According to r²SCAN, Pd5Au [#65] has a cell volume of 184.4 Å³ and a number of formula units Z of 2.
According to r²SCAN, Ca3Zn3Sb4 [#220] has a unit cell volume of 984.4 Å³ and a number of formula units Z of 4.
According to SevenNet-l3i5 (machine-learned potential), Cs2KPdCl5F [Cm] has a volume of the unit cell of 606.3 Å³, a number of formula units Z of 2 and a volume per atom of 30.32 Å³.
According to rev-vdW-DF2, Ga8SeS7 [Cm] has a unit cell volume of 708.4 Å³ and a number of atoms in the cell of 32.
At the AM05 level, Cd2Zn3S4Se [#119] shows a unit cell volume of 442.0 Å³, a number of formula units Z of 2 and a volume per atom of 22.10 Å³.
According to HSE06, CuNbMoTe4 [Pbcm] has a unit cell volume (28 atoms) of 674.2 Å³ and a volume per atom of 24.08 Å³.
According to GFN1-xTB (tight binding), Pb4HgSe5 [#166] has a cell volume (hexagonal axes, 30 atoms) of 761.4 Å³.
At the r²SCAN level, Sr3GeO5 [P-43m] shows a unit cell volume (Z = 1) of 150.0 Å³ and a volume per atom of 16.66 Å³.
At the PET-OMAD-S (machine-learned potential) level, Ba4Ga [#87] shows a unit cell volume of 466.4 Å³ and a number of formula units Z of 2.
At the rVV10 level, V2MoTe6 [#12] shows a unit cell volume (18 atoms) of 470.9 Å³.
According to r2SCAN+rVV10, Ag2TiCl6 [#148] has a unit cell volume (hexagonal axes) of 607.0 Å³ and a number of atoms in the cell of 27.
According to HISS, BaMgBi2 [I4/mmm] has a volume of the unit cell (16 atoms) of 548.8 Å³.